{"formula": "Ba4GeTe2", "sg": "I-42d", "xc": "r2SCAN+rVV10", "unit cell volume (28 atoms) [Å³]": 1096, "volume per atom [Å³]": 39.15}
{"formula": "Ti2GeO6", "sg": "C2", "xc": "r2SCAN", "unit cell volume (Z = 2) [Å³]": 395.1}
{"formula": "Hf3Mo", "sg": "Immm", "xc": "r2SCAN", "unit cell volume [Å³]": 163.1, "number of atoms in the cell": 8, "volume per atom [Å³]": 20.39}
{"formula": "MnNi2", "sg": "P21/m", "xc": "MEAM (force field)", "unit cell volume (6 atoms) [Å³]": 68.81}
{"formula": "Sr3P2S8", "sg": "R-3m", "xc": "r2SCAN+rVV10", "unit cell volume (hexagonal axes, 39 atoms) [Å³]": 902.8}
{"formula": "ScMg2Si2", "sg": "P4/mbm", "xc": "PBE", "unit cell volume [Å³]": 196.7, "number of atoms in the cell": 10, "volume per atom [Å³]": 19.67}
{"formula": "MoRu2RhAl2", "sg": "P4mm", "xc": "HSE06", "unit cell volume [Å³]": 80.96, "number of atoms in the cell": 6}
{"formula": "CuSbSe", "sg": "P213", "xc": "r2SCAN", "unit cell volume [Å³]": 250.4, "number of formula units Z": 4}